First-principles data

## alpha-FeP4 in P21/c, Se on P's site, site 4e at 0.07 0.72 0.86
r2SCAN with HSE06 band edges results
remark: further charges may be stable
(0/+) defect level above the top of the valence band: 1.92 eV
(0/+) defect level below the bottom of the conduction band: 0.12 eV

## VZn₂BiO₆ in P1̄, Cr on the Zn site (Cr_Zn), site 2i at 0.28 0.39 0.67
DFT-HSE06 results
(2+/3+) defect level above the top of the valence band: 0.71 eV
(2+/3+) defect level below the bottom of the conduction band: 3.34 eV
(+/2+) defect level above the top of the valence band: 1.94 eV
(+/2+) defect level below the bottom of the conduction band: 2.11 eV
(0/+) defect level above the top of the valence band: 2.93 eV
(0/+) defect level below the bottom of the conduction band: 1.12 eV